Calculated properties

With DFT-r2SCAN, we obtain for SrCd5Bi4 (P-3m1) (-1% [11-20] uniaxial strain) a DOS near EF (about ±0.2 eV) of 0.229 states/eV per atom, a strain-induced change in total energy of 0.330 meV/atom and a uniaxial stress σ (positive in tension) of -0.315 GPa.
Calculations on a neutral Zn vacancy in SrZnO2 (Pnma) (Zn-rich) with DFT-r2SCAN yield a formation energy of the unrelaxed defect of 6.03 eV.
With DFT-r2SCAN, we obtain for Ac3O4I (P4/mmm) (at 600 K) a heat-carrier mean free path (median) of 5.2 nm, a median group speed of heat-conducting phonon modes of 1.8 km/s and a median relaxation time of heat-carrying phonons of 3.2 ps.
With DFT-r2SCAN, we obtain for Zn2AgGa (P4/mmm) a ρλ figure of merit for c-axis transport of 8.993 10⁻¹⁶ Ω m².